First-principles data

| formula | space group | functional | resistivity times mean free path along worst axis [×10⁻¹⁶ Ω m²] | spin polarisation of current [%] |
|---|---|---|---|---|
| tetragonal HfTiNi₂Ge₄ | P4mm | r²SCAN | 18.8 | 15 |